First-principles data

Crystal  Space group  Theory  Result
FeNiP  P-62m  TPSS  conventional cell volume (Z = 3) 96.14 Å³
SnSiO4  P2  MACE-MPA-0 (machine-learned potential)  conventional cell volume 266.4 Å³; number of atoms in the cell 18